Calculated properties

## Bi2SeCl [R-3m]
r²SCAN with spin-orbit coupling results
band gap by r2SCAN with spin-orbit coupling: 0.02 eV

## In2SeTe [P-6m2, no. 187]
r²SCAN with spin-orbit coupling results
band gap by r2SCAN with spin-orbit coupling: 0.33 eV
topological band gap by r2SCAN: 0.00 eV

## Bi2CaPb2Sb2 [R-3m, no. 166]
r²SCAN with spin-orbit coupling results
band gap by r2SCAN with spin-orbit coupling: 0.00 eV